DFT results

In2Ga2SSe3 (No. 6) was studied in rVV10, where its V/N equals 27.2 Å³/atom. BiOF (001) on a NaI (110) substrate was studied in r2SCAN+rVV10 with HSE06 band edges, where its valence band lineup (BiOF measured from NaI) equals -1.54 eV. vanadium antimonate (No. 52) was studied in DFT (r2SCAN) (remark: elastically unstable), where its stiffness coefficient c44 equals 57.4 GPa, its stiffness coefficient c55 equals -2.3 GPa and its stiffness coefficient c66 equals 25.8 GPa. Fr2KCu2Cl6 (C2/m) was studied in r2SCAN+rVV10, where its magnetisation μ0M equals 0.033 T and its spin polarisation P(EF) equals -100 %. Within DFT (r2SCAN), dilute O replacing N in ScB9N (No. 166) is found to have a ΔH_soln (at solute saturation) of 1.83 eV and a volume change of -0.2 Å³ per solute atom. P-type transport in CaGa2P2 (No. 194) was studied in HSE06 with spin–orbit coupling, where its thermopower S with 1e+18 carriers/cm³ at 900 K equals 309 uV/K, its thermopower S with 1e+19 carriers/cm³ at 900 K equals 265 uV/K and its thermopower S with 1e+20 carriers/cm³ at 900 K equals 105 uV/K. Within r2SCAN with HSE06 band edges, Be replacing B in Ba4B2ON4 (No. 64) (remark: further charges may be stable) is found to have a zero-phonon transition energy for electron capture by the q = 0 defect of 2.95 eV, a structural relaxation energy after a defect of charge 0 captures an electron of 0.56 eV, an average phonon energy ⟨ħω⟩ for electron trapping at a defect of charge 0 of 39 meV, a lower bound on the Huang–Rhys factor S for electron capture in charge state 0 of 14.2, a classical activation energy for non-radiative electron capture by a centre of charge 0 of 2.54 eV and a luminescence peak if a centre of charge 0 captures an electron radiatively of 2.39 eV. VCoNiPt (No. 47) was studied in r2SCAN with spin–orbit coupling, where its vanadium orbital moment m_orb for S ∥ c equals -0.020 Bohr magnetons, its cobalt orbital moment m_orb for S ∥ c equals 0.070 Bohr magnetons, its platinum orbital moment m_orb for S ∥ c equals 0.048 Bohr magnetons and its μ_orb of V (spins ∥ b) equals -0.017 Bohr magnetons. amorphous Sr41Si38Al21 oxide was studied in a learned potential, where its density equals 3.401 g/cc, its atomic density equals 66.957 atoms/nm³ and its mean cation coordination number equals 5.209. CaLaPtGe2 (C2/m) was studied in DFT (r2SCAN), where its first-neighbor distance r(Ge–Ge) equals 2.48 Å, its minimum Pt–Ge interatomic distance equals 2.51 Å, its minimum Ca–Pt interatomic distance equals 3.08 Å and its minimum La–Ge interatomic distance equals 3.17 Å. NaAg4F7 (P1) was studied in DFT (r2SCAN), where its Neel temperature equals 17 K, its magnetic ordering temperature in the mean-field approximation equals 157 K, its Curie–Weiss θ equals -161 K, its energy span of the magnon dispersion equals 49 meV, its spin-wave velocity vsw (maximum) equals 20 km/s and its lowest magnon propagation speed equals 4.4 km/s. Within DFT (r2SCAN), Pd9Sb2Te (No. 123) is found to have a V/N of 16.5 Å³/atom.